r2SCAN gives FePt5 [Cmmm] a unit cell volume of 178.7 Å³ and a number of atoms in the cell of 12.

optB88-vdW gives N3Nb2Ta [R32, no. 155] a unit cell volume (hexagonal axes) of 198.2 Å³, a number of atoms in the cell of 18 and a volume per atom of 11.01 Å³.

PBEsol predicts that Ti2Se [P63/mmc] has a unit cell volume of 101.7 Å³ and a number of formula units Z of 2.

r2SCAN gives Ba2LiO12P3Zr [P63, no. 173] a unit cell volume of 547.6 Å³, a number of atoms in the cell of 38 and a volume per atom of 14.41 Å³.